Calculated properties

We ran DFT-r2SCAN on LuHf₂Pt₃Sn₂Bi (I4̄m2, no. 119) and found that its shear modulus G is 63 GPa and its modulus of elasticity in tension is 162 GPa.

We ran DFT-r2SCAN on Co₃NiRh₄ (I4/mmm, no. 139) and found that its shear modulus G is 96.1 GPa, its modulus of elasticity in tension is 252 GPa, its Poisson ratio (ν) is 0.31, its volumetric mass density is 10.6 g/cm3, its B is 221 GPa and its universal anisotropy index A^U is 1.5.

We ran DFT-r2SCAN on Mg₄GeSiO₈ (F4̄3m, no. 216) and found that its shear modulus G is 117 GPa and its modulus of elasticity in tension is 290 GPa.

We ran r²SCAN+rVV10 on Ba₃SiS₅ (I4/mcm, no. 140) and found that its shear modulus G is 27.3 GPa, its modulus of elasticity in tension is 68.3 GPa, its Poisson ratio (ν) is 0.25, its volumetric mass density is 4.17 g/cm3, its B is 45.6 GPa and its universal anisotropy index A^U is 0.56. Experiment gives Ba3SiS5 (Pnma) a density of 4.04 g/cm³ (X-ray diffraction).

We ran r²SCAN+rVV10 on La5IrS4 (I4/m) and found that its shear modulus G is 33.7 GPa, its modulus of elasticity in tension is 88.3 GPa, its Poisson ratio (ν) is 0.31, its volumetric mass density is 6.52 g/cm3, its B is 76.4 GPa and its universal anisotropy index A^U is 0.36.

We ran r²SCAN+rVV10 on C₄H₆CdO₆ (P1̄, no. 2) and found that its shear modulus G is 14.0 GPa, its modulus of elasticity in tension is 36.7 GPa, its Poisson ratio (ν) is 0.31, its volumetric mass density is 2.66 g/cm3, its B is 19.4 GPa and its universal anisotropy index A^U is 8.4.

We ran DFT-r2SCAN on Cu3AuF8 (P-1) and found that its shear modulus G is 14.1 GPa, its modulus of elasticity in tension is 35.9 GPa, its Poisson ratio (ν) is 0.28, its volumetric mass density is 5.58 g/cm3, its B is 16.8 GPa and its universal anisotropy index A^U is 6.2.

When Li₂C₂N₈·2H₂O (P1̄, no. 2) is calculated with r²SCAN+rVV10, the shear modulus G is 12.1 GPa, the modulus of elasticity in tension is 32.4 GPa, the Poisson ratio (ν) is 0.34, the volumetric mass density is 1.75 g/cm3, the B is 26.9 GPa and the universal anisotropy index A^U is 8.4.